Li2AgIn2AlTe6 (I-42d)
functional: HSE06
theoretical minimum vertical gap between the valence and conduction bands: 2.07 eV

antimonene monolayer on a CoSi2(111) electrode
functional: r2SCAN+rVV10 with HSE06 band edges
remark: this method failed a lab check: a barrier's change between two contacts, against spectra
electron Schottky barrier: 1.05 eV
hole Schottky barrier: 0.418 eV

Ti5Te4 (I4/m), calculated at 300 K
functional: r2SCAN
remark: These force constants put the top of the spectrum at 262 cm⁻¹, where frozen waves give 276, so the fit is doubtful
phonon thermal conductivity: 2.8 W/(m·K)
monoisotopic lattice thermal conductivity: 2.9 W/(m·K)
lattice thermal conductivity of a polycrystal with 100 nm grains: 2.0 W/(m·K)
lattice thermal diffusivity: 1.7 mm²/s
isochoric heat capacity Cv: 1.69 MJ/(m³ K)
heat-capacity-weighted phonon–phonon linewidth in per cent of frequency: 2.2

Sr5Sn2P6 (Pbam)
functional: r2SCAN+rVV10
single-axis rms displacement u_rms (Sr, 298 K): 0.100 Å
single-axis rms displacement u_rms (Sn, 298 K): 0.088 Å
single-axis rms displacement u_rms (P, 298 K): 0.095 Å